{"formula": "KCuMnBr₅", "sg": "C2/c", "xc": "r2SCAN+U+rVV10", "E_above_hull [meV atom⁻¹]": 64, "N(EF) [per eV per atom]": 0.08, "unenhanced Sommerfeld coefficient γ [mJ/(mol K²)]": 1.44, "crystal density [g/cm3]": 3.98}